DFT results

NbTaHf2Ge2 [Immm] by r²SCAN => Ge 4s electron count per atom (filled states) 1.3, germanium 4s band centre (filled states only, Fermi level at zero) -9.40 eV, Ge 4p electron count per atom (filled states) 3.1, germanium 4p band centre (filled states only, Fermi level at zero) -3.27 eV
Ir2TiScLa [I-4m2], Hf atom occupying a Sc lattice site, 1 of 5 replaced by r2SCAN+SOC (remark: doubtful: the average over energy may be far from the value at the Fermi level itself, and can even change the other way) => near-Fermi-level density of states (DOS, window half-width ≈ 0.4 eV) 0.834 states/eV per atom
Ga2Al4O10 [Pnnm] by r²SCAN => VB1–VB2 splitting 0.00 eV
β-SrNH, vacancy on the H sublattice by r2SCAN with HSE06 band edges => ZPL (e⁻ capture at q = 0) 2.01 eV, E_rel (e⁻ capture at q = 0) 0.76 eV, average phonon energy ⟨ħω⟩ for electron trapping at a defect of charge 0 47 meV, Huang–Rhys factor (lower bound) for electron capture in the 0 charge state 16.1, classical barrier for nonradiative electron capture in the 0 charge state 0.52 eV
crystalline HfN in contact with a-Al2O3, with 2 interfacial O atoms per nm² by r²SCAN (remark: a learned potential made the glass; this method failed its lab check) => effective work function 3.467 eV
Mg7In3 [C2/m] by r²SCAN => plasma energy ħω_p 6.74 eV, RMS Fermi velocity 10.0 ×10⁵ m/s, product of electrical resistivity ρ and carrier mean free path λ 11.4 ×10⁻¹⁶ Ω m², smallest principal plasma frequency 6.53 eV, ħω_p (max) 6.98 eV, ρ0λ along the best axis 10.8 ×10⁻¹⁶ Ω m²
TiHfO4 [P21/c] by HSE => calculated minimum direct band gap 4.71 eV
Ni2AgF6 [P-1] by r2SCAN+U => energy above the ground-state hull 75 meV per atom, mass density 4.95 g/cm^3